DFT results

HgO5PTl [#15] was studied in r2SCAN, where its energy separation between the two highest valence bands equals 0.21 eV.
Mg2PbRb4Sn [#38] was studied in r2SCAN, where its energy separation between the two highest valence bands equals 0.19 eV.
Within r2SCAN+rVV10, CsAgCu2Se2 [C2/m] is found to have an energy separation between the two highest valence bands of 0.11 eV.
FrAt2 [C2/m] was studied in r2SCAN+rVV10, where its energy separation between the two highest valence bands equals 0.64 eV.
Within r2SCAN, K3La2YO6 [C2/m] is found to have an energy separation between the two highest valence bands of 0.07 eV.
Within r2SCAN, AcGaO8P2 [#147] is found to have an energy separation between the two highest valence bands of 0.00 eV.
Within r2SCAN+rVV10, BrF2RbTl2 [#11] is found to have an energy separation between the two highest valence bands of 0.26 eV.
BK2N2Rb [#139] was studied in r2SCAN, where its energy separation between the two highest valence bands equals 0.00 eV.
AsCa6Cl3P2 [#12] was studied in r2SCAN+rVV10, where its energy separation between the two highest valence bands equals 0.00 eV.
AlCsF6Zn [#74] was studied in r2SCAN, where its energy separation between the two highest valence bands equals 0.58 eV.
Within r2SCAN+rVV10, K3SmTb2Te6 [#12] is found to have an energy separation between the two highest valence bands of 0.00 eV.
Within r2SCAN, CsNaThF6 [P-3] is found to have an energy separation between the two highest valence bands of 0.00 eV.
KPb2YBr8 [P2/m] was studied in r2SCAN+rVV10, where its energy separation between the two highest valence bands equals 0.03 eV.
antifluorite Mg2Sn was studied in r2SCAN, where its energy separation between the two highest valence bands equals 0.00 eV.
Within r2SCAN, CaLaNO [#123] is found to have an energy separation between the two highest valence bands of 0.00 eV.
Within r2SCAN, AuCsN12 [#15] is found to have an energy separation between the two highest valence bands of 0.00 eV.
Within r2SCAN+rVV10, C7H7KO6S [#2] is found to have an energy separation between the two highest valence bands of 0.13 eV.
Hf2K2O5 [#52] was studied in r2SCAN, where its energy separation between the two highest valence bands equals 0.00 eV.
Ca3S4Sn [#123] was studied in r2SCAN, where its energy separation between the two highest valence bands equals 2.79 eV.
F6Na4Sr [#167] was studied in r2SCAN, where its energy separation between the two highest valence bands equals 0.00 eV.
O4SbSc [#15] was studied in r2SCAN, where its energy separation between the two highest valence bands equals 0.20 eV.
Al5NaO12Ti2 [#55] was studied in r2SCAN, where its energy separation between the two highest valence bands equals 0.00 eV.
Within r2SCAN, uranophane (CaU2Si2O10(OH)2·5H2O) [#4] is found to have an energy separation between the two highest valence bands of 0.06 eV.
Within r2SCAN+rVV10, C9H11Cd2NO13 [#2] is found to have an energy separation between the two highest valence bands of 0.01 eV.
KSr2Ta3O10 [P4/mmm] was studied in r2SCAN, where its energy separation between the two highest valence bands equals 0.00 eV.
Within r2SCAN+rVV10, At6Rb2Zr [#225] is found to have an energy separation between the two highest valence bands of 0.00 eV.
Within r2SCAN, K2SrBe2Cl8 [R-3m] is found to have an energy separation between the two highest valence bands of 0.00 eV.
Within r2SCAN, CaHfO3 [#63] is found to have an energy separation between the two highest valence bands of 0.00 eV.
Within r2SCAN+rVV10, Sr5P8 [C2/m] is found to have an energy separation between the two highest valence bands of 0.28 eV.
Ba2GeTe3 [C2/c] was studied in r2SCAN+rVV10, where its energy separation between the two highest valence bands equals 0.00 eV.
Within r2SCAN, O6RhSr3Tl [#167] is found to have an energy separation between the two highest valence bands of 0.03 eV.
C13H15NO4Zn [P-1] was studied in r2SCAN+rVV10, where its energy separation between the two highest valence bands equals 0.24 eV.